Simulation summary

Within HSE06, Sm6MgGe2S14 (P3, no. 143) (remark: without spin-orbit coupling) is found to have an electron complexity factor (HSE06) of 1.9, a HSE06 electron effective mass along the lightest direction of 0.59 mₑ, a m_e* (HSE06, heaviest direction) of 1.00 mₑ, a minimum same-k energy spacing from the lowest conduction band to the next near the conduction band minimum in HSE06 of 0.35 eV, an assured N_v*K* for electrons (HSE06) of 1.9 and an assured m*_DOS,e (HSE06) of 1.26 mₑ.
KMgF3(100) on a Sr2NBr(0001) substrate, fit 2 was studied in r²SCAN+rVV10, where its separation work equals 0.186 J m⁻², its closest atomic contact across the interface equals 2.75 angstrom and its interfacial dipole shift equals 0.377 eV.
scandium tungstate (Pbcn, no. 60) was studied in r2SCAN, where its distance between the nearest tungsten and oxygen atoms equals 1.77 angstrom and its distance between the nearest scandium and oxygen atoms equals 2.07 angstrom.
Within r²SCAN+rVV10, Rb3Na3CdI8 (R-3m, no. 166) is found to have a convex hull distance ΔE_hull of 34 meV atom⁻¹, an atomization energy per atom of 2.64 eV per atom, a calculated density of 3.89 g/cc and a heat of formation with spin-orbit effects included of -1.373 eV per atom.
ordered In0.25Ga0.75N (P-4m2, no. 115) (+2.25% uniaxial strain along [100], other dimensions held) was studied in GFN1-xTB (tight binding), where its total energy per atom referenced to zero strain equals 3.505 meV atom⁻¹ and its uniaxial stress σ (positive in tension) equals 3.507 GPa.
a (10-11)-oriented ordered Mg0.75Zn0.25O2 surface (R-3, no. 148) was studied in r2SCAN, where its E_surf equals 1.0 J m⁻².
Within r²SCAN+rVV10, Ti2AlC(0001) on a ZrAl3(001) substrate, fit 2 is found to have a separation work of 3.94 J m⁻², a closest atomic contact across the interface of 2.62 angstrom and a contact potential difference Φ(Ti2AlC) − Φ(ZrAl3) of 0.575 eV.
Pb3SnSe4 (R-3m, no. 166) was studied in CHGNet 0.3.0 (machine-learned potential), where its lowest zone-center optical phonon frequency (negative if imaginary) equals 17.86 cm-1.